DFT results

CdTiCl6 [R-3]
functional: PET-OMat-S (machine-learned potential)
unit cell volume (hexagonal axes): 600.0 Å³
number of atoms in the cell: 24

Cd3SnTe4 [I4/mmm]
functional: r2SCAN
volume of the conventional unit cell (Z = 4): 927.3 Å³

Ca3ScPt4 [P4/mmm]
functional: HSE03
unit cell volume: 162.5 Å³
number of atoms in the cell: 8

potassium germanium iodide [R3m]
functional: WC
cell volume V (hexagonal axes, Z = 3): 592.8 Å³